Simulation summary

compound, space group, method, computed band gap [eV]
Ca3LaP2N, Immm, HSE06, 1.43